First-principles data

- Ti5As3 (P6_3/mcm): DFT-r2SCAN E_hull 38 meV atom⁻¹, E_coh 4.97 eV per atom, total DOS at the Fermi energy 0.66 per eV per atom, γ_bare 12.48 mJ/(mol K²), mass per unit volume 6.07 g/cm3
- Ni2RhZnN (P4/mmm): DFT-r2SCAN E_hull 56 meV atom⁻¹, E_coh 4.32 eV per atom, total DOS at the Fermi energy 0.76 per eV per atom, γ_bare 9.00 mJ/(mol K²), mass per unit volume 8.89 g/cm3
- La2IrIn8 (P4/mmm): DFT-r2SCAN E_hull 2 meV atom⁻¹, E_coh 3.66 eV per atom, total DOS at the Fermi energy 0.37 per eV per atom, γ_bare 9.7 mJ/(mol K²), mass per unit volume 8.31 g/cm3, spin-orbit-corrected formation energy per atom -0.557 eV per atom
- SrMg2Si2 (I4/mmm): DFT-r2SCAN E_hull 0.0 meV atom⁻¹, E_coh 3.29 eV per atom, total DOS at the Fermi energy 0.22 per eV per atom, γ_bare 2.60 mJ/(mol K²), mass per unit volume 2.83 g/cm3
- Ta3Co20B6 (Fm-3m): DFT-r2SCAN E_hull 33 meV atom⁻¹, E_coh 5.59 eV per atom, total DOS at the Fermi energy 0.65 per eV per atom, γ_bare 44.4 mJ/(mol K²), mass per unit volume 10.21 g/cm3, spin-orbit-corrected formation energy per atom -0.229 eV per atom
- La4AsP2O (Cmcm): r2SCAN+rVV10 E_hull 50 meV atom⁻¹, E_coh 5.84 eV per atom, total DOS at the Fermi energy 0.40 per eV per atom, γ_bare 7.52 mJ/(mol K²), mass per unit volume 5.55 g/cm3
- La3Al5 (Cmcm): DFT-r2SCAN E_hull 71 meV atom⁻¹, E_coh 4.17 eV per atom, total DOS at the Fermi energy 0.64 per eV per atom, γ_bare 12.08 mJ/(mol K²), mass per unit volume 4.37 g/cm3
- La2MgCoBi (P4/mmm): r2SCAN+rVV10 E_hull 104 meV atom⁻¹, E_coh 4.04 eV per atom, total DOS at the Fermi energy 0.44 per eV per atom, γ_bare 5.20 mJ/(mol K²), mass per unit volume 7.11 g/cm3, spin-orbit-corrected formation energy per atom -0.469 eV per atom
- BiCuSnTe3 (P2_1/m): r2SCAN+rVV10 E_hull 70 meV atom⁻¹, E_coh 3.10 eV per atom, total DOS at the Fermi energy 0.27 per eV per atom, γ_bare 3.78 mJ/(mol K²), mass per unit volume 7.00 g/cm3, spin-orbit-corrected formation energy per atom -0.129 eV per atom
- Ni3Pt2Cu2 (C2/m): DFT-r2SCAN E_hull 68 meV atom⁻¹, E_coh 4.78 eV per atom, total DOS at the Fermi energy 0.93 per eV per atom, γ_bare 15.33 mJ/(mol K²), mass per unit volume 13.35 g/cm3, spin-orbit-corrected formation energy per atom -0.053 eV per atom
- V6Ge5 (Ibam): DFT-r2SCAN E_hull 19 meV atom⁻¹, E_coh 4.66 eV per atom, total DOS at the Fermi energy 0.53 per eV per atom, γ_bare 13.9 mJ/(mol K²), mass per unit volume 7.05 g/cm3
- Hf (P6_3/mmc): DFT-r2SCAN E_hull 65 meV atom⁻¹, E_coh 6.30 eV per atom, total DOS at the Fermi energy 1.16 per eV per atom, γ_bare 2.73 mJ/(mol K²), mass per unit volume 13.17 g/cm3, spin-orbit-corrected formation energy per atom 0.063 eV per atom [experiment: Hf (hcp, P63/mmc): density = 13.09 g/cm³ (293 K); Hf (hexagonal, P63/mmc): cohesive energy = 6.44 eV per atom; Hf (phase not stated): Sommerfeld coefficient = 2.15 mJ/(mol K²) (normal state, high-purity sample, low-temperature calorimetry)]
- Ce2In (P6_3/mmc): DFT-r2SCAN E_hull 0.0 meV atom⁻¹, E_coh 3.87 eV per atom, total DOS at the Fermi energy 0.74 per eV per atom, γ_bare 5.25 mJ/(mol K²), mass per unit volume 7.20 g/cm3
- YCoRu2Ga4 (R-3m): DFT-r2SCAN E_hull 110 meV atom⁻¹, E_coh 4.50 eV per atom, total DOS at the Fermi energy 0.49 per eV per atom, γ_bare 9.28 mJ/(mol K²), mass per unit volume 8.29 g/cm3
- Ba2MgAg4Ga3 (P-4m2): DFT-r2SCAN E_hull 76 meV atom⁻¹, E_coh 2.86 eV per atom, total DOS at the Fermi energy 0.69 per eV per atom, γ_bare 16.3 mJ/(mol K²), mass per unit volume 6.49 g/cm3
- La2NiSn3 (Pmm2): DFT-r2SCAN E_hull 82 meV atom⁻¹, E_coh 4.41 eV per atom, total DOS at the Fermi energy 0.44 per eV per atom, γ_bare 6.24 mJ/(mol K²), mass per unit volume 7.06 g/cm3, spin-orbit-corrected formation energy per atom -0.693 eV per atom
- TiPt7 (I4/mmm): DFT-r2SCAN E_hull 26 meV atom⁻¹, E_coh 6.06 eV per atom, total DOS at the Fermi energy 0.86 per eV per atom, γ_bare 16.32 mJ/(mol K²), mass per unit volume 19.32 g/cm3, spin-orbit-corrected formation energy per atom -0.489 eV per atom
- Pd5AgP (P4/mmm): DFT-r2SCAN E_hull 6 meV atom⁻¹, E_coh 4.15 eV per atom, total DOS at the Fermi energy 0.38 per eV per atom, γ_bare 6.30 mJ/(mol K²), mass per unit volume 10.42 g/cm3
- Mg5Pt (Cmcm): DFT-r2SCAN E_hull 79 meV atom⁻¹, E_coh 2.71 eV per atom, total DOS at the Fermi energy 0.38 per eV per atom, γ_bare 5.34 mJ/(mol K²), mass per unit volume 4.16 g/cm3, spin-orbit-corrected formation energy per atom -0.320 eV per atom
- Ce2Th3PaP6 (C2/m): DFT-r2SCAN E_hull 17 meV atom⁻¹, E_coh 6.07 eV per atom, total DOS at the Fermi energy 0.74 per eV per atom, γ_bare 20.9 mJ/(mol K²), mass per unit volume 7.76 g/cm3, spin-orbit-corrected formation energy per atom -1.706 eV per atom
- Ti4GaSnC2 (P-6m2): DFT-r2SCAN E_hull 2 meV atom⁻¹, E_coh 5.83 eV per atom, total DOS at the Fermi energy 0.32 per eV per atom, γ_bare 6.00 mJ/(mol K²), mass per unit volume 5.89 g/cm3, spin-orbit-corrected formation energy per atom -0.825 eV per atom
- Sc2Cu (Cmcm): DFT-r2SCAN E_hull 68 meV atom⁻¹, E_coh 4.12 eV per atom, total DOS at the Fermi energy 0.97 per eV per atom, γ_bare 6.87 mJ/(mol K²), mass per unit volume 4.37 g/cm3
- Ti4Cu2In5 (P2/m): DFT-r2SCAN E_hull 41 meV atom⁻¹, E_coh 3.70 eV per atom, total DOS at the Fermi energy 0.41 per eV per atom, γ_bare 10.7 mJ/(mol K²), mass per unit volume 7.35 g/cm3
- LaTiGe3 (P6_3/mmc): DFT-r2SCAN E_hull 0.0 meV atom⁻¹, E_coh 4.83 eV per atom, total DOS at the Fermi energy 0.25 per eV per atom, γ_bare 2.95 mJ/(mol K²), mass per unit volume 6.58 g/cm3